Within HSE06 hybrid DFT, ZrAu2K2Te4 (space group No. 5) is found to have a computed energy gap of 0.87 eV.

Cr2MoSi (space group Ama2) was studied in BEEF-vdW, where its average DOS within approximately ±0.4 eV of the Fermi level equals 0.701 states/eV per atom and its excess enthalpy over a mechanical mixture of Pm-3n Mo3Si and Pm-3n Cr3Si equals 52.69 meV atom⁻¹.

A Cu atom occupying a Zn lattice site (Cu_Zn) in 10H-zinc sulfide (site 2b at 1/3 2/3 0.4, in the growth that favours it most) was studied in r2SCAN with HSE06 band edges, where its defect formation energy ΔH_D,q (q = +1, E_F = E_V) equals 0.55 eV, its defect formation energy ΔH_D,q (q = 0, E_F = E_V) equals 0.54 eV and its defect formation energy ΔH_D,q (q = -1, E_F = E_V) equals 1.73 eV.

HgO2 (space group Pbca) was studied in r2SCAN+rVV10, where its splitting of the top two valence bands equals 0.00 eV.

Within r2SCAN meta-GGA, Cr2TeSe2 (space group No. 71) is found to have an ε_2^inter(3 eV) of 11 and an ε_2^inter(5 eV) of 6.0.

Within r2SCAN meta-GGA, MoW2 (space group No. 65) is found to have an average DOS within approximately ±0.2 eV of the Fermi level of 0.446 states/eV per atom.

A vacancy on the Ta sublattice (V_Ta) in Ta3LaO9 (space group No. 62) (site 4a at 0 0 0, in the growth that favours it most) was studied in r2SCAN with HSE06 band edges, where its defect formation energy at mid-gap equals 4.79 eV.

Within HSE06 hybrid DFT, K2FeCr2O8·2H2O (space group No. 2) is found to have a maximum magnitude of the atomic-sphere moment μ(Fe) of 3.45 μB.